DFT results

formula  symmetry  system  functional  total magnetic moment per cell [Bohr magnetons]  largest single-site spin moment (m_max) [Bohr magnetons]
BeRbCl3  C2/m  neutral chlorine vacancy (4-fold site), supercell size: 30 atoms  DFT (PBEsol)  1  0.173